Computed values

## ZrTa2Si2 (P4/mbm)
MACE-MPA-0 (machine-learned potential) results
volume of the conventional unit cell: 163.9 Å³
number of formula units Z: 2

## Al4P3As (Amm2)
PET-OMat-S (machine-learned potential) results
volume of the conventional unit cell: 688.1 Å³
number of atoms in the cell: 32

## Al5AsP2Sb2 (Cc, No. 9)
PET-OMAD-S (machine-learned potential) results
volume of the conventional unit cell: 960.1 Å³
number of formula units Z: 4

## beryllium sulfide (BeS) (P4_2/mnm, No. 136)
PET-OMAD-S+D3(BJ) (machine-learned potential) results
volume of the conventional unit cell (8 atoms): 115.4 Å³

## Ta-Nb-Co compound Ta2NbCo9 (P-3m1, No. 164)
SevenNet-l3i5 (machine-learned potential) results
volume of the conventional unit cell (Z = 1): 145.2 Å³

## gamma-BrCu
GFN1-xTB (tight binding) results
volume of the conventional unit cell (Z = 4): 196.0 Å³
volume per atom: 24.50 Å³

## EuOsC2 (Cmcm)
PBE+U results
volume of the conventional unit cell: 251.8 Å³
number of formula units Z: 4

## Cs2CuScI6 (Fm-3m)
PBE results
volume of the conventional unit cell (40 atoms): 1595 Å³
volume per atom: 39.87 Å³

## Ag-In-Sn compound AgInSn (F-43m, No. 216)
WC results
volume of the conventional unit cell (12 atoms): 301.0 Å³

## lithium manganese iron oxide (Li2MnFeO4) (P2, No. 3)
PBEsol results
volume of the conventional unit cell: 69.28 Å³
number of atoms in the cell: 8
volume per atom: 8.660 Å³

## magnesium manganese gallium carbide (MgMn4GaC2) (P-6m2, No. 187)
r2SCAN results
volume of the conventional unit cell: 96.64 Å³
number of formula units Z: 1

## HfS (I41md)
r2SCAN results
volume of the conventional unit cell (8 atoms): 136.9 Å³